P63/mmc InGaO3(0001) on P21/c SrNb2O6(101) by r²SCAN+rVV10 with HSE06 band edges → band offset VBM(InGaO3) − VBM(SrNb2O6) 0.206 eV, band offset CBM(InGaO3) − CBM(SrNb2O6) -1.01 eV
P6_3/mmc YCuO2(11-22)/F-43m InAs(100) stack by r²SCAN+rVV10 with HSE06 band edges → band offset VBM(YCuO2) − VBM(InAs) -1.73 eV, band offset CBM(YCuO2) − CBM(InAs) 1.91 eV
F-43m BeTe(110)/P2_1/m TiS3(001) stack by r²SCAN+rVV10 with HSE06 band edges → band offset VBM(BeTe) − VBM(TiS3) 0.355 eV, band offset CBM(BeTe) − CBM(TiS3) 1.65 eV
Pm-3m SrTiO3(100) on I4/mmm Sr2TiO4(001) by r²SCAN+rVV10 with HSE06 band edges → band offset VBM(SrTiO3) − VBM(Sr2TiO4) 0.320 eV, band offset CBM(SrTiO3) − CBM(Sr2TiO4) 0.121 eV
F-43m ZnTe(110)/Fm-3m BaF2(110) stack by r²SCAN+rVV10 with HSE06 band edges → band offset VBM(ZnTe) − VBM(BaF2) 4.65 eV, band offset CBM(ZnTe) − CBM(BaF2) -2.15 eV
Fm-3m BaTe(100)/Fd-3m Y2Ti2O7(100) stack by r²SCAN+rVV10 with HSE06 band edges → band offset VBM(BaTe) − VBM(Y2Ti2O7) 2.65 eV, band offset CBM(BaTe) − CBM(Y2Ti2O7) 0.193 eV
P42/mnm SnO2(100) on Pnma LaScO3(100) by r²SCAN+rVV10 with HSE06 band edges → band offset VBM(SnO2) − VBM(LaScO3) -0.620 eV, band offset CBM(SnO2) − CBM(LaScO3) -3.61 eV
Pna2_1 MgGeN2(100)/P-3m1 ZrS2(0001) stack by r²SCAN+rVV10 with HSE06 band edges → band offset VBM(MgGeN2) − VBM(ZrS2) -0.34 eV, band offset CBM(MgGeN2) − CBM(ZrS2) 2.16 eV